r²SCAN predicts that Ba3Ge6O9N4 [P3] has a volume of the conventional unit cell (Z = 1) of 343.4 Å³. HSE gives rock salt hafnium carbide [#225] a unit cell volume of 100.0 Å³ and a number of formula units Z of 4. r2SCAN+D3(BJ) gives tetragonal Rh₅ZrSc₄ [#123] a unit-cell volume of 165.2 Å³ and a number of formula units Z of 1. r²SCAN gives monoclinic Sn₂Ge₃Se₂Te₂S [#8] a conventional cell volume of 543.3 Å³ and a number of atoms in the cell of 20. HSEsol predicts that monoclinic Sn₈TlLi₆Br₂₄ [#5] has a volume of the unit cell (Z = 4) of 4883 Å³. r2SCAN+rVV10 predicts that tetragonal Mg₆Sb₂Te₃ [#119] has a cell volume V (Z = 2) of 691.2 Å³. GGA-PBEsol predicts that indium phosphide has a volume of the conventional unit cell (8 atoms) of 203.2 Å³. GGA-PBEsol gives tetragonal PbHgCu₂S₄ [#121] a cell volume V of 346.2 Å³, a number of formula units Z of 2 and a volume per atom of 21.64 Å³. optB88-vdW predicts that NaCl-type neptunium antimonide has a volume of the conventional unit cell (Z = 4) of 243.7 Å³ and a volume per atom of 30.47 Å³. vdW-DF3-opt2 predicts that trigonal ZrSSe [#164] has a volume of the unit cell (6 atoms) of 142.2 Å³. r²SCAN gives B27-titanium monoboride a volume of the conventional unit cell of 84.74 Å³ and a number of formula units Z of 4. HSE predicts that orthorhombic SnPbRbTe₂Cl [#31] has a unit cell volume of 430.9 Å³ and a number of formula units Z of 2.